Calculations on Sc4Ni3Cu (space group No. 123) with DFT (r2SCAN) yield a shear modulus of 48.0 GPa, a Young's modulus of 126 GPa, a Poisson ratio of 0.31, a density of 5.47 g/cm³, a hydrostatic bulk modulus of 111 GPa and a universal anisotropy index of 0.05.

With DFT (r2SCAN), we obtain for Cu11Ga (space group No. 65) a shear modulus of 52.7 GPa, a Young's modulus of 142 GPa, a Poisson ratio of 0.35, a density of 9.11 g/cm³, a hydrostatic bulk modulus of 158 GPa and a universal anisotropy index of 2.1.

Calculations on La2Ni2Zn (space group No. 65) with DFT (r2SCAN) yield a shear modulus of 18.8 GPa, a Young's modulus of 51.3 GPa, a Poisson ratio of 0.36, a density of 7.15 g/cm³, a hydrostatic bulk modulus of 61.1 GPa and a universal anisotropy index of 0.76.

Calculations on LiFe3Ni3SiP3 (space group No. 38) with DFT (r2SCAN) yield a shear modulus of 77 GPa and a Young's modulus of 196 GPa.

Calculations on Cr2IrN (space group R3m) with DFT (r2SCAN) yield a shear modulus of 155 GPa, a Young's modulus of 379 GPa, a Poisson ratio of 0.23, a density of 11.6 g/cm³, a hydrostatic bulk modulus of 229 GPa and a universal anisotropy index of 0.11.

Calculations on Co2MnO5(OH) (space group No. 31) with DFT (r2SCAN) yield a shear modulus of 147 GPa and a Young's modulus of 362 GPa.

Calculations on PtTe (space group No. 63) with DFT (r2SCAN) yield a shear modulus of 33.5 GPa, a Young's modulus of 89.9 GPa, a Poisson ratio of 0.34, a density of 12 g/cm³, a hydrostatic bulk modulus of 92.1 GPa and a universal anisotropy index of 2.9.

Calculations on NaYRuH6 (space group No. 216) with DFT (r2SCAN) yield a shear modulus of 48.6 GPa, a Young's modulus of 119 GPa, a Poisson ratio of 0.22, a density of 4.25 g/cm³, a hydrostatic bulk modulus of 71.2 GPa and a universal anisotropy index of 0.01.